DFT results

ZrSSe (space group No. 62) | GFN1-xTB (tight binding) (remark: doubtful: it relaxed to a cell whose proportions differ from the given one's by over 8%) | volume of the unit cell 260.9 Å³ | number of formula units Z 4
RuTi2O6 (space group No. 136) | r²SCAN | volume of the unit cell 189.5 Å³ | number of atoms in the cell 18
Zn2MnBa2Sb2O2 (space group No. 139) | r²SCAN | volume of the unit cell 387.4 Å³ | number of formula units Z 2
Pt5Cr (space group No. 65) | r2SCAN+rVV10 | volume of the unit cell 177.6 Å³ | number of formula units Z 2
AuTlNa2O2 (space group No. 58) | r²SCAN | volume of the unit cell 207.8 Å³ | number of atoms in the cell 12 | volume per atom 17.32 Å³
CaPtSn (space group P-62m) | r²SCAN | volume of the unit cell 198.6 Å³ | number of atoms in the cell 9
PdS (space group No. 131) | LDA | volume of the unit cell 71.64 Å³ | number of formula units Z 2
Pd7CrSi (space group No. 129) | r²SCAN | volume of the unit cell 270.4 Å³ | number of formula units Z 2 | volume per atom 15.02 Å³